First-principles data

tetragonal AlF6KMg in P4/nmm by r2SCAN -> net spin moment 0.0 μ_B/atom
rhombohedral AlC2NaO6 in R3 by r2SCAN -> net spin moment 0.0 μ_B/atom
Li2LuNi in Cmcm by r2SCAN -> net spin moment 0.0 μ_B/atom
tetragonal BMn4 in I4/mcm by r2SCAN (remark: the magnetic order is undecided) -> net spin moment 0.1 μ_B/atom